DFT results

According to DFT (r2SCAN), Ba6AuAs in P-31c has a total spin moment of 0.11 μB per formula unit. According to r2SCAN+rVV10, KTl$_{4}$Se$_{2}$I in I4/mcm has a total spin moment of 0.00 μB per formula unit. At the DFT (PBEsol) level, Ce$_{2}$Ni$_{2}$Sn in Immm shows a total spin moment of 0.57 μB per formula unit. According to r2SCAN+rVV10, TlMnO(OH)$_{3}$ in C2 has a total spin moment of 0.00 μB per formula unit. At the DFT (PBE) level, CdFe$_{2}$Sb$_{2}$P$_{6}$O$_{24}$ in R$\bar{3}$ (remark: another spin order may be lower) shows a total spin moment of 10.00 μB per formula unit. According to PBEsol+SOC, Rh3Co in Pm-3m has a total spin moment of 2.72 μB per formula unit. At the hybrid DFT (HSE06) level, sarcopside-type Ni$_{3}$P$_{2}$O$_{8}$ in P2$_{1}$/c shows a total spin moment of 6.00 μB per formula unit. At the r2SCAN+U level, Cs3Fe3Os4O16 in P-43m shows a total spin moment of 3.00 μB per formula unit. According to DFT (r2SCAN), Ca$_{15}$AgIn$_{31}$GeO$_{64}$ in R3m has a total spin moment of 0.00 μB per formula unit. According to DFT (PBE), UPtIn in P6$_{3}$/mmc has a total spin moment of 2.65 μB per formula unit. According to DFT (r2SCAN), TlSn$_{4}$SbO$_{12}$ in P2$_{1}$2$_{1}$2 has a total spin moment of 0.00 μB per formula unit. According to DFT (r2SCAN), Ba$_{8}$Sr$_{8}$Ca$_{7}$SnMo$_{8}$O$_{48}$ in F$\bar{4}$3m (remark: the magnetic order is undecided) has a total spin moment of 1.96 μB per formula unit. According to DFT (r2SCAN), WCo$_{3}$ in Pmmn (remark: other calculations of this phase find no net moment) has a total spin moment of 1.87 μB per formula unit. According to DFT (r2SCAN), Na$_{6}$BiTeF in I4mm has a total spin moment of 0.00 μB per formula unit. According to DFT (r2SCAN), Sc6CP2 in P21/c has a total spin moment of 1.65 μB per formula unit. At the r2SCAN+rVV10 level, Y$_{3}$Sn$_{2}$SbTe$_{8}$ in C2/m shows a total spin moment of 0.00 μB per formula unit.